Simulation summary

Ba2Ru3O8 (C2/m) was studied in r2SCAN, where its total magnetic moment equals 0.00 μB per formula unit.
Within r2SCAN, Sc2ZnGe2 (P4/mbm) is found to have a magnetic moment of 0.00 μB per formula unit.
Bi2ZnTiO6 (R3) was studied in HSE06, where its magnetic moment per formula unit equals 0.00 μB.
Within PBEsol+U, Ba2RuInO6 (Fm-3m) (remark: not the ground state) is found to have a net magnetic moment of 3.01 μB per formula unit.
LiCo2F6 (P4_2nm) was studied in r2SCAN+U, where its net moment per formula unit equals 0.00 μB.
Within r2SCAN+rVV10, rock-salt CaO (Fm-3m) is found to have a net moment per formula unit of 0.00 μB.
Within LDA, CrMn2AuN (P4/mmm) (remark: doubtful; another spin order may be lower) is found to have a magnetic moment of 3.31 μB/formula unit.
Ca3CrN3 (Cmcm) was studied in SCAN+rVV10 (remark: other calculations of this phase find no net moment), where its total spin moment equals 1.00 μB per formula unit.
Within HSE06, Cu2CdGeTe2Se2 (C2) is found to have a total spin moment per formula unit of 0.00 μB.
Within PBE, LiBeTaO4 (I-4) is found to have a magnetic moment of 0.00 μB/formula unit.
Within r2SCAN, ScRhNi2 (P4/mmm) is found to have a magnetic moment of 1.13 μB/formula unit.
gadolinium aluminum garnet (Gd3Al5O12) was studied in r2SCAN (remark: the magnetic order is undecided), where its net magnetic moment equals 0.00 μB/formula unit.
Within PBEsol, Ga2Hf5N3 (R-3m) is found to have a net moment per formula unit of 0.00 μB.
Sr3TiO5 (C2) was studied in r2SCAN, where its total magnetic moment equals 0.00 μB per formula unit.
Within r2SCAN+rVV10, YPd2P2 (I4/mmm) is found to have a net magnetic moment of 0.00 μB per formula unit.
Within r2SCAN+rVV10, K6Po2Te (I4/mmm) is found to have a magnetic moment of 0.00 μB per formula unit.